compound  symmetry  system  functional  remark  result
RbH$_{2}$TeCl$_{8}$  P-1  -  r²SCAN+rVV10  -  partial DOS of H 1s states at E$_{F}$ per eV and H atom 0.002; partial DOS of Te 5s states at E$_{F}$ per eV and Te atom 0.76; partial DOS of Te 5p states at E$_{F}$ per eV and Te atom 0.015; partial DOS of Cl 3p states at E$_{F}$ per eV and Cl atom 0.35
Pd-Pt-Bi compound Pd$_{2}$PtBi$_{6}$  P-31m  -  r²SCAN+rVV10  -  bismuth 6p occupation number per atom 3.1; normalized first moment of the occupied Bi 6p projected density of states about E$_{F}$ -2.87 eV
phi-Al$_{10}$Mn$_{3}$  -  -  DFT (r2SCAN)  -  maximum spin moment within an atomic sphere 2.35 μ_B; energy of the lowest competing magnetic order relative to the lowest altermagnetic order -112 meV per magnetic atom
MnFeCo6  Pmmm  -  MEAM (force field)  -  configurational energy (Cmmm ordering taken as zero) 0.629 meV atom⁻¹
Ga$_{3}$Hg$_{3}$S$_{3}$Te$_{2}$Se  P31m  -  rVV10  -  theoretical E$_{g}$ 0.0 eV
Li$_{2}$SrSiO$_{4}$ (lithium strontium orthosilicate)  P3$_{1}$21  -  DFT (r2SCAN)  -  wavenumber of the most intense Raman band 816 1/cm; strongest Raman peak area as % of total spectral area 52; Raman scattering efficiency S of the strongest mode 34 ×10⁻⁹ per cm per sr; sum of the scattering efficiencies of all Raman lines 66 ×10⁻⁹ per cm per sr; mean ε$_{∞}$ 2.83
PdCu6Au12  R-3  -  DFT (r2SCAN)  -  average atomic basin volume of palladium from Bader analysis 15.2 Å3; average atomic basin volume of copper from Bader analysis 11.5 Å3; average atomic basin volume of gold from Bader analysis 17.7 Å3
monolayer phosphorene on Au(100)  -  -  r²SCAN+rVV10 with HSE06 band edges  this method failed a lab check: a barrier's change between two contacts, against spectra  barrier height Φ$_{Bn}$ 0.44 eV; barrier height Φ$_{Bp}$ 1.077 eV
Hf-Pd-In compound HfPd$_{4}$In$_{3}$  I4/mmm  -  DFT (r2SCAN)  -  imaginary part of the dielectric constant due to interband transitions at 3 eV 12; imaginary part of the dielectric constant due to interband transitions at 5 eV 8.4
calcium magnesium nickel germanide (CaMgNiGe$_{2}$)  I-4m2  -  DFT (r2SCAN)  -  bulk modulus B$_{0}$ 76 GPa
LaAgOTe  P4/nmm  Zr on La's site  DD-RSH-CAM  -  (+/0) thermodynamic transition level above the valence band edge 1.62 eV; (+/0) thermodynamic transition level below the conduction band edge 1.08 eV; (0/-) thermodynamic transition level above the valence band edge 2.22 eV; (0/-) thermodynamic transition level below the conduction band edge 0.47 eV
Sc-Ag-Ga compound Sc$_{3}$AgGa$_{5}$  P-62m  -  DFT (r2SCAN)  -  volume-normalised absorption cross-section of a small spherical particle in water over 400–700 nm 11 μm²/μm³; volume-normalised absorption cross-section of a small spherical particle in water over 700–1350 nm 3.5 μm²/μm³
amorphous Fe69Co16Sc15  -  -  DFT (r2SCAN)  a learned potential made the glass; some cells are partly ordered  mass per unit volume 6.79 g/cm3
Mn-Ir-Sn compound MnIr$_{2}$Sn  Fm-3m  keeping the MnIr$_{2}$Ga lattice  PBEsol+DMFT  -  largest persistent d-electron local moment in the paramagnet 3.709 μ_B; max. d-shell μ$_{inst}$ 3.835 μ_B
zirconium telluride (Zr$_{5}$Te$_{4}$)  I4/m  -  DFT (r2SCAN)  -  TCR at room temperature 0.36 % per K; 77 K resistivity 14 μΩ cm; lowest 8 nm nanowire resistivity among the three axes at room temperature 110 μΩ cm; 300 K current-weighted mean free path of conduction electrons 3.5 nm; Drude momentum relaxation time at room temperature 9.4 fs; κ$_{el}$ at room temperature from the Wiedemann–Franz relation 8.9 W m-1 K-1
Ta-Mn-Ru compound TaMnRu$_{2}$  Fm-3m  -  DFT (r2SCAN)  -  lightness in the CIE L*a*b* color space 79; color coordinate a* -1; colour coordinate b* -2; CIELAB chroma 2